DFT results

Within r²SCAN, TbCr4Al8 in I4/mmm, #139 is found to have a vibrational free energy (50 K) of 44 meV/atom, a vibrational free energy (100 K) of 42 meV/atom, a vibrational free energy (200 K) of 30 meV/atom, a vibrational free energy (298 K) of 9 meV/atom, a vibrational free energy (600 K) of -98 meV/atom and a vibrational free energy (1000 K) of -297 meV/atom.
Within r2SCAN+U, perovskite cerium scandate is found to have a vibrational free energy (50 K) of 57 meV/atom, a vibrational free energy (100 K) of 56 meV/atom, a vibrational free energy (200 K) of 45 meV/atom, a vibrational free energy (298 K) of 27 meV/atom, a vibrational free energy (600 K) of -67 meV/atom and a vibrational free energy (1000 K) of -249 meV/atom.